Task: estimate the r2SCAN+rVV10 result for BaInSe2 [P21/c, no. 14].
Answer: E_hull 149 meV/atom, cohesive energy 3.96 eV atom⁻¹, N(E_F) 0.12 per eV per atom, unrenormalized Sommerfeld coefficient γ_0 1.12 mJ/(mol K²) and density 5.07 g cm⁻³

Q: What does r2SCAN give for Mg5PdIn2Ga2 [P4/mbm, no. 127]?
A: The E_hull is 77 meV/atom, the cohesive energy is 2.53 eV atom⁻¹, the N(E_F) is 0.33 per eV per atom, the unrenormalized Sommerfeld coefficient γ_0 is 7.7 mJ/(mol K²) and the density is 4.79 g cm⁻³.

Task: estimate the r2SCAN result for Pd5AuAs2 [Immm].
Answer: E_hull 42 meV/atom, cohesive energy 4.00 eV atom⁻¹, N(E_F) 0.41 per eV per atom, unrenormalized Sommerfeld coefficient γ_0 7.84 mJ/(mol K²), density 11.06 g cm⁻³ and energy of formation including the spin-orbit interaction -0.283 eV atom⁻¹

Task: estimate the r2SCAN+rVV10 result for Sr2GaSbAs [P21/m, no. 11].
Answer: E_hull 120 meV/atom, cohesive energy 3.51 eV atom⁻¹, N(E_F) 0.42 per eV per atom, unrenormalized Sommerfeld coefficient γ_0 5.00 mJ/(mol K²), density 4.75 g cm⁻³ and energy of formation including the spin-orbit interaction -0.959 eV atom⁻¹

Task: estimate the r2SCAN result for V6IrAu [Pm-3, no. 200].
Answer: E_hull 28 meV/atom, cohesive energy 5.14 eV atom⁻¹, N(E_F) 1.07 per eV per atom, unrenormalized Sommerfeld coefficient γ_0 20.24 mJ/(mol K²), density 10.42 g cm⁻³ and energy of formation including the spin-orbit interaction -0.339 eV atom⁻¹

Task: estimate the r2SCAN result for Co2GaGe [Fm-3m, no. 225].
Answer: E_hull 87 meV/atom, cohesive energy 4.10 eV atom⁻¹, N(E_F) 0.31 per eV per atom, unrenormalized Sommerfeld coefficient γ_0 2.92 mJ/(mol K²) and density 9.17 g cm⁻³

Q: What does r2SCAN give for V12GaAl3 [Pmmm, no. 47]?
A: The E_hull is 83 meV/atom, the cohesive energy is 4.55 eV atom⁻¹, the N(E_F) is 1.10 per eV per atom, the unrenormalized Sommerfeld coefficient γ_0 is 41.4 mJ/(mol K²) and the density is 5.71 g cm⁻³.

Task: estimate the r2SCAN result for Sc2HfTiAs4 [P2/m, no. 10].
Answer: E_hull 38 meV/atom, cohesive energy 5.15 eV atom⁻¹, N(E_F) 0.35 per eV per atom, unrenormalized Sommerfeld coefficient γ_0 6.48 mJ/(mol K²), density 6.55 g cm⁻³ and energy of formation including the spin-orbit interaction -1.325 eV atom⁻¹

Task: estimate the r2SCAN+rVV10 result for La2Ru2I [P63/mmc, no. 194].
Answer: E_hull 1 meV/atom, cohesive energy 5.35 eV atom⁻¹, N(E_F) 0.31 per eV per atom, unrenormalized Sommerfeld coefficient γ_0 3.70 mJ/(mol K²), density 7.05 g cm⁻³ and energy of formation including the spin-orbit interaction -0.685 eV atom⁻¹

Q: What does r2SCAN+rVV10 give for SrInSnBi [Pmmm]?
A: The E_hull is 79 meV/atom, the cohesive energy is 3.12 eV atom⁻¹, the N(E_F) is 0.40 per eV per atom, the unrenormalized Sommerfeld coefficient γ_0 is 3.80 mJ/(mol K²), the density is 7.51 g cm⁻³ and the energy of formation including the spin-orbit interaction is -0.470 eV atom⁻¹.

Task: estimate the r2SCAN result for GdZnTl [P63/mmc, no. 194].
Answer: E_hull 40 meV/atom, cohesive energy 2.91 eV atom⁻¹, N(E_F) 0.44 per eV per atom, unrenormalized Sommerfeld coefficient γ_0 3.09 mJ/(mol K²), density 10.18 g cm⁻³ and energy of formation including the spin-orbit interaction -0.427 eV atom⁻¹

Task: estimate the r2SCAN result for Ni14CuIn [Amm2].
Answer: E_hull 80 meV/atom, cohesive energy 4.41 eV atom⁻¹, N(E_F) 1.10 per eV per atom, unrenormalized Sommerfeld coefficient γ_0 41.6 mJ/(mol K²) and density 9.31 g cm⁻³

Q: What does r2SCAN give for Cr3P [I-4]?
A: The E_hull is 49 meV/atom, the cohesive energy is 3.72 eV atom⁻¹, the N(E_F) is 0.24 per eV per atom, the unrenormalized Sommerfeld coefficient γ_0 is 2.24 mJ/(mol K²) and the density is 6.01 g cm⁻³.
In the lab, Cr3P (I-4) shows a density of 6.1 g/cm³ (tetragonal).

Task: estimate the r2SCAN result for CoCrTe6 [R-3].
Answer: E_hull 138 meV/atom, cohesive energy 2.80 eV atom⁻¹, N(E_F) 0.37 per eV per atom, unrenormalized Sommerfeld coefficient γ_0 6.96 mJ/(mol K²), density 7.15 g cm⁻³ and energy of formation including the spin-orbit interaction -0.072 eV atom⁻¹

Q: What does r2SCAN give for Mg16Al13 [R3m, no. 160]?
A: The E_hull is 12 meV/atom, the cohesive energy is 2.56 eV atom⁻¹, the N(E_F) is 0.33 per eV per atom, the unrenormalized Sommerfeld coefficient γ_0 is 22.6 mJ/(mol K²) and the density is 2.16 g cm⁻³.

Q: What does r2SCAN give for Sc3InN2 [P63/mmc, no. 194]?
A: The E_hull is 6 meV/atom, the cohesive energy is 5.65 eV atom⁻¹, the N(E_F) is 0.34 per eV per atom, the unrenormalized Sommerfeld coefficient γ_0 is 4.86 mJ/(mol K²) and the density is 5.08 g cm⁻³.

Task: estimate the r2SCAN result for MgInGa2 [Cmcm, no. 63].
Answer: E_hull 102 meV/atom, cohesive energy 2.46 eV atom⁻¹, N(E_F) 0.36 per eV per atom, unrenormalized Sommerfeld coefficient γ_0 3.44 mJ/(mol K²) and density 5.50 g cm⁻³

Task: estimate the r2SCAN result for BaIrGa3 [Pm-3m, no. 221].
Answer: E_hull 60 meV/atom, cohesive energy 4.07 eV atom⁻¹, N(E_F) 0.27 per eV per atom, unrenormalized Sommerfeld coefficient γ_0 3.15 mJ/(mol K²), density 7.85 g cm⁻³ and energy of formation including the spin-orbit interaction -0.528 eV atom⁻¹

Task: estimate the r2SCAN result for LaRuGeSi2 [I4mm].
Answer: E_hull 44 meV/atom, cohesive energy 5.40 eV atom⁻¹, N(E_F) 0.38 per eV per atom, unrenormalized Sommerfeld coefficient γ_0 4.50 mJ/(mol K²) and density 6.55 g cm⁻³

Task: estimate the r2SCAN+U result for TlNiOs2O8 [P-3, no. 147].
Answer: E_hull 130 meV/atom, N(E_F) 0.59 per eV per atom, unrenormalized Sommerfeld coefficient γ_0 16.7 mJ/(mol K²), density 6.88 g cm⁻³ and energy of formation including the spin-orbit interaction -1.045 eV atom⁻¹

Q: What does r2SCAN give for Ca2Ru2Rh3B4 [Fmmm]?
A: The E_hull is 9 meV/atom, the cohesive energy is 5.84 eV atom⁻¹, the N(E_F) is 0.48 per eV per atom, the unrenormalized Sommerfeld coefficient γ_0 is 12.4 mJ/(mol K²) and the density is 6.97 g cm⁻³.

Task: estimate the r2SCAN result for Zr3AgO [Pm-3m, no. 221].
Answer: E_hull 128 meV/atom, cohesive energy 5.67 eV atom⁻¹, N(E_F) 0.76 per eV per atom, unrenormalized Sommerfeld coefficient γ_0 8.95 mJ/(mol K²) and density 7.50 g cm⁻³

Q: What does r2SCAN give for Ca4Pt3Au [Pmm2, no. 25]?
A: The E_hull is 10 meV/atom, the cohesive energy is 4.54 eV atom⁻¹, the N(E_F) is 0.27 per eV per atom, the unrenormalized Sommerfeld coefficient γ_0 is 5.04 mJ/(mol K²), the density is 8.39 g cm⁻³ and the energy of formation including the spin-orbit interaction is -0.895 eV atom⁻¹.

Q: What does r2SCAN give for Sr2Pt5Ag5 [Pmmm]?
A: The E_hull is 75 meV/atom, the cohesive energy is 4.29 eV atom⁻¹, the N(E_F) is 0.31 per eV per atom, the unrenormalized Sommerfeld coefficient γ_0 is 8.8 mJ/(mol K²), the density is 11.8 g cm⁻³ and the energy of formation including the spin-orbit interaction is -0.400 eV atom⁻¹.

Task: estimate the r2SCAN result for PtAuSb [C2/m, no. 12].
Answer: E_hull 112 meV/atom, cohesive energy 4.06 eV atom⁻¹, N(E_F) 0.38 per eV per atom, unrenormalized Sommerfeld coefficient γ_0 2.73 mJ/(mol K²), density 14.49 g cm⁻³ and energy of formation including the spin-orbit interaction -0.155 eV atom⁻¹

Q: What does r2SCAN give for Cu6Au5In [Cmmm, no. 65]?
A: The E_hull is 30 meV/atom, the cohesive energy is 3.63 eV atom⁻¹, the N(E_F) is 0.29 per eV per atom, the unrenormalized Sommerfeld coefficient γ_0 is 8.3 mJ/(mol K²), the density is 13.84 g cm⁻³ and the energy of formation including the spin-orbit interaction is -0.068 eV atom⁻¹.

Task: estimate the r2SCAN result for MoMn2B4 [Immm, no. 71].
Answer: E_hull 12 meV/atom, cohesive energy 5.71 eV atom⁻¹, N(E_F) 0.32 per eV per atom, unrenormalized Sommerfeld coefficient γ_0 5.25 mJ/(mol K²) and density 6.92 g cm⁻³

Task: estimate the r2SCAN result for HfNb3C4 [Pm-3m, no. 221].
Answer: E_hull 12 meV/atom, cohesive energy 7.76 eV atom⁻¹, N(E_F) 0.31 per eV per atom, unrenormalized Sommerfeld coefficient γ_0 5.92 mJ/(mol K²), density 9.10 g cm⁻³ and energy of formation including the spin-orbit interaction -0.749 eV atom⁻¹

Q: What does r2SCAN give for Mg5GaSn6 [Cmmm, no. 65]?
A: The E_hull is 139 meV/atom, the cohesive energy is 2.61 eV atom⁻¹, the N(E_F) is 0.38 per eV per atom, the unrenormalized Sommerfeld coefficient γ_0 is 10.7 mJ/(mol K²), the density is 5.35 g cm⁻³ and the energy of formation including the spin-orbit interaction is -0.025 eV atom⁻¹.

Task: estimate the r2SCAN result for YMg2Pd5 [I4/mmm, no. 139].
Answer: E_hull 24 meV/atom, cohesive energy 4.28 eV atom⁻¹, N(E_F) 0.28 per eV per atom, unrenormalized Sommerfeld coefficient γ_0 5.36 mJ/(mol K²) and density 8.45 g cm⁻³

Task: estimate the r2SCAN result for Ti2Pd2In [P4/mbm].
Answer: E_hull 7 meV/atom, cohesive energy 4.53 eV atom⁻¹, N(E_F) 0.75 per eV per atom, unrenormalized Sommerfeld coefficient γ_0 8.80 mJ/(mol K²) and density 8.30 g cm⁻³

Task: estimate the r2SCAN result for FeRhCu [I4mm, no. 107].
Answer: E_hull 86 meV/atom, cohesive energy 4.74 eV atom⁻¹, N(E_F) 0.13 per eV per atom, unrenormalized Sommerfeld coefficient γ_0 0.93 mJ/(mol K²) and density 9.66 g cm⁻³